Computed values

Ba2Sr2BiSbO (I4mm) by r2SCAN+rVV10 → one-dimensional rms displacement of Ba atoms at 298 K 0.114 angstrom, one-dimensional rms displacement of Sr atoms at 298 K 0.099 angstrom, one-dimensional rms displacement of Bi atoms at 298 K 0.100 angstrom, one-dimensional rms displacement of Sb atoms at 298 K 0.099 angstrom, one-dimensional rms displacement of O atoms at 298 K 0.128 angstrom
Cs2PtH4 (P42/mnm) by r2SCAN meta-GGA → one-dimensional rms displacement of Cs atoms at 298 K 0.187 angstrom, one-dimensional rms displacement of Pt atoms at 298 K 0.162 angstrom, one-dimensional rms displacement of H atoms at 298 K 0.232 angstrom
SrLaCuGaO5 (Cm) by r2SCAN meta-GGA → one-dimensional rms displacement of Sr atoms at 298 K 0.081 angstrom, one-dimensional rms displacement of La atoms at 298 K 0.077 angstrom, one-dimensional rms displacement of Cu atoms at 298 K 0.074 angstrom, one-dimensional rms displacement of Ga atoms at 298 K 0.073 angstrom, one-dimensional rms displacement of O atoms at 298 K 0.097 angstrom
Ga2Ti7O6 (C2/m) by r2SCAN meta-GGA → one-dimensional rms displacement of Ga atoms at 298 K 0.068 angstrom, one-dimensional rms displacement of Ti atoms at 298 K 0.063 angstrom, one-dimensional rms displacement of O atoms at 298 K 0.067 angstrom
LaRu2Si2 (I4/mmm) by r2SCAN meta-GGA → one-dimensional rms displacement of La atoms at 298 K 0.076 angstrom, one-dimensional rms displacement of Ru atoms at 298 K 0.061 angstrom, one-dimensional rms displacement of Si atoms at 298 K 0.071 angstrom
La2AgAlTe5 (Cmc21) by r2SCAN+rVV10 → one-dimensional rms displacement of Ag atoms at 298 K 0.208 angstrom, one-dimensional rms displacement of La atoms at 298 K 0.107 angstrom, one-dimensional rms displacement of Al atoms at 298 K 0.113 angstrom, one-dimensional rms displacement of Te atoms at 298 K 0.111 angstrom